DFT results

crystal	space group	theory	result
Hf$_{2}$Ta$_{2}$Rh	I4/mmm, no. 139	r²SCAN	resistivity times mean free path along worst axis 23.8 ×10⁻¹⁶ Ω m²
MgGaAlTeSe$_{3}$	P1, no. 1	r2SCAN and r2SCAN+rVV10	highest polar longitudinal frequency 381 cm-1